First-principles data

Calculations on Mn2RhSi (manganese rhodium silicide) (space group F-43m, cubic) with r²SCAN with spin–orbit coupling yield an anisotropy constant K of 1.28 MJ/m³ and an anisotropy energy E_ani of 0.21 meV per magnetic atom. With r²SCAN+U, we obtain for MgInMoO4 (magnesium indium molybdenum oxide) (space group Imma, orthorhombic) an O 2p electron count per atom (filled states) of 5.1 and an occupied O 2p band centre relative to the VBM of -3.38 eV. Calculations on La2Au4Zn3In intermetallic (space group P-4m2, tetragonal) with r2SCAN yield a N(EF) with SOC of 0.68 per eV per atom. Calculations on Bi2GeS (space group I-42d, tetragonal) with r2SCAN yield a cell volume per atom of 34 Å³ per atom. With r2SCAN, we obtain for BiY6As2P3 (space group C2/m, monoclinic) an ε′(633 nm) of 7.8 and an imaginary part of the relative permittivity at 633 nm of 9.9. With r2SCAN, we obtain for Y2RhSi (space group Amm2) an ε2^inter(0.5 eV) of 63, an ε2^inter(0.75 eV) of 42, an ε2^inter(1 eV) of 35, an ε2^inter(1.25 eV) of 36, an ε2^inter(1.5 eV) of 30 and an ε2^inter(2 eV) of 17. With HSE06, we obtain for Ba4Mn3ScO12 (barium manganese scandium oxide) (space group R-3m, rhombohedral) a calculated minimum direct band gap of 0.39 eV. Calculations on AgInGeTe4 (space group I-4) with r²SCAN and r²SCAN+rVV10 yield a largest linear electro-optic coefficient of 11.2 pm/V, a maximum electro-optic figure of merit n³r of 418 pm/V and a maximum electro-optic figure of merit n³r/ε (ε along the field) of 30.9 pm/V. With GW (G₀W₀@PBE), we obtain for C40 CrSi2 (space group P6222) (-0.5% uniaxial strain along [0001]) a calculated band gap of 0.5 eV. Experimentally, unstrained CrSi2 (C40, P6222) has a band gap of 0.35 eV (single crystal). Calculations on SrAl2Te4 (strontium aluminum telluride) (space group I422, tetragonal) with r²SCAN+rVV10 yield a ΔE_hull of 13 meV/atom, an E_coh of 3.76 eV per atom, a crystallographic density Dx of 4.69 g/cc and a formation energy E_f calculated with spin–orbit coupling (SOC) of -0.976 eV per atom. Calculations on Sc2Se3 (space group P21/m) (at 600 K) with r²SCAN+rVV10 yield an a-axis lattice thermal conductivity of a single 100 nm grain of 1.1 W/mK, a single-grain lattice thermal conductivity κl (b axis, 100 nm grain) of 2.4 W/mK and a lattice thermal conductivity along the c axis within a single 100 nm grain of 1.0 W/mK. With r²SCAN+rVV10, we obtain for AlNS2Cl6 (space group P21/m, monoclinic) a calculated band gap of 2.0 eV. With r²SCAN with HSE06 band edges, we obtain for Tm replacing Al (Tm_{Al}) in Al2BeSiN4 (space group I-42m, tetragonal) a PL band width W(300 K) for electron capture by the +1 state of 0.61 eV. Calculations on AgIrAsO6 (space group P-31c) with r2SCAN yield a F_vib including zero-point energy at 50 K of 68 meV/atom, a F_vib including zero-point energy at 100 K of 66 meV/atom, a F_vib including zero-point energy at 200 K of 56 meV/atom, a F_vib including zero-point energy at 298 K of 39 meV/atom, a F_vib including zero-point energy at 600 K of -49 meV/atom and a F_vib including zero-point energy at 1000 K of -220 meV/atom. Calculations on a Bi2Te2S/ZrNCl van der Waals heterostructure with r²SCAN+rVV10 with HSE06 band edges (remark: this method failed a lab check: barrier for holes) yield a VBM of ZrNCl relative to Bi2Te2S of -1.77 eV. With r²SCAN+rVV10, we obtain for Bi2Al4O9 (space group Pbam) a crystallographic density Dx of 6.28 g/cc, a formation energy ΔEcp relative to the most competing phases of -20 meV/atom and an E_coh of 5.76 eV per atom. In the lab, Bi2Al4O9 (Pbam) shows a density of 6.12 g/cm³. Calculations on Fm-3m Ag(100) on P4/nmm CaHCl(001) with r²SCAN+rVV10 with HSE06 band edges (remark: this method failed a lab check: a barrier's change between two metals on one substrate) yield an electron barrier height of 1.52 eV and a hole barrier height of 3.41 eV. With r²SCAN+rVV10, we obtain for a (11-20) slab of Mo3Ru2Ni intermetallic (space group P-6m2, hexagonal) (5.4 Å thick layer) a WF of 4.4 eV. With r²SCAN+rVV10, we obtain for Ba2HOBr (space group Cmme, orthorhombic) a mh* along c of 1.6 m₀ and an a-axis hole mass mh,a of 1.9 m₀. With r2SCAN, we obtain for YAuIn intermetallic (space group P-62m, hexagonal) a volume-normalized absorption cross section of a small nanosphere in water (400–700 nm) of 15 μm²/μm³ and a volume-normalized absorption cross section of a small nanosphere in water (700–1350 nm) of 3.7 μm²/μm³. Calculations on NbS2 (niobium sulfide) (space group Pa-3, cubic) with LDA yield a shear sound speed (polycrystalline) of 2.451 km s⁻¹ and a θD from the mean sound velocity of 315.4 K. Experiment gives NbS2 (phase not stated) a Debye temperature of 265 K. With HSE06, we obtain for PtSO4 (space group I222, orthorhombic) a calculated band gap of 3.6 eV. With r2SCAN, we obtain for Ta2NiIr intermetallic (space group I4/mmm, tetragonal) a N(EF) with SOC of 0.64 per eV per atom and an atomization energy per atom with SOC of 6.92 eV per atom. Calculations on Ni5RhPt6 intermetallic (space group Immm, orthorhombic) with r²SCAN with spin–orbit coupling yield an anisotropy constant K of 4.85 MJ/m³, an anisotropy energy E_ani of 0.81 meV per magnetic atom, an anisotropy field of 22 T, a magnetic hardness parameter √(K/(μ₀M_s²)) of 4.40, an upper bound on (BH)_max of 63 kJ/m³ and a spin magnetization of 0.56 T.